When F4 Fr2 Ni1 in I4/mmm, no. 139 is calculated with r2SCAN+U, the magnitude of the Ni spin magnetic moment with spin-orbit coupling is 1.73 μ_B.
We ran r2SCAN+rVV10 on Cu1 Fr1 Pa1 Se3 in Cmcm, no. 63 and found that its magnitude of the Pa spin magnetic moment with spin-orbit coupling is 0.89 μ_B.
When Cs2 Pa1 S6 Sc2 in C2/m, no. 12 is calculated with r2SCAN+rVV10, the magnitude of the Pa spin magnetic moment with spin-orbit coupling is 0.78 μ_B and the spin contribution to the total magnetic moment with SOC is 0.93 μB per formula unit.
When Co1 I1 Se1 in Pmmn, no. 59 is calculated with r2SCAN+rVV10, the magnitude of the Co spin magnetic moment with spin-orbit coupling is 0.22 μ_B and the spin contribution to the total magnetic moment with SOC is 0.08 μB per formula unit.
When Pd3Au2 in P21/m is calculated with r2SCAN, the magnitude of the Pd spin magnetic moment with spin-orbit coupling is 0.00 μ_B and the spin contribution to the total magnetic moment with SOC is 0.00 μB per formula unit.
When Li4 Mn1 O12 W3 in P2, no. 3 is calculated with r2SCAN+U, the magnitude of the Mn spin magnetic moment with spin-orbit coupling is 4.13 μ_B.
When Am4 Np1 O10 in I4/mmm, no. 139 is calculated with r2SCAN, the magnitude of the Np spin magnetic moment with spin-orbit coupling is 2.19 μ_B, the magnitude of the Am spin magnetic moment with spin-orbit coupling is 4.70 μ_B, the magnitude of the O spin magnetic moment with spin-orbit coupling is 0.11 μ_B and the spin contribution to the total magnetic moment with SOC is 22.23 μB per formula unit.
We ran r2SCAN on Ta2Cr2CoNi in Amm2 and found that its magnitude of the Co spin magnetic moment with spin-orbit coupling is 1.28 μ_B, its magnitude of the Ni spin magnetic moment with spin-orbit coupling is 0.15 μ_B and its spin contribution to the total magnetic moment with SOC is 1.95 μB per formula unit.
When Na2NpI8 in C2/m is calculated with r2SCAN+rVV10, the magnitude of the Np spin magnetic moment with spin-orbit coupling is 2.92 μ_B and the spin contribution to the total magnetic moment with SOC is 2.33 μB per formula unit.
We ran r2SCAN+rVV10 on Ge1 Na2 Np1 Te4 in P2/m, no. 10 and found that its magnitude of the Np spin magnetic moment with spin-orbit coupling is 3.11 μ_B.
When Co1 Pt2 Zn8 in Immm, no. 71 is calculated with r2SCAN, the magnitude of the Co spin magnetic moment with spin-orbit coupling is 1.44 μ_B.
When KUCl4 in C2/c is calculated with r2SCAN+U, the magnitude of the U spin magnetic moment with spin-orbit coupling is 2.51 μ_B and the spin contribution to the total magnetic moment with SOC is 2.91 μB per formula unit.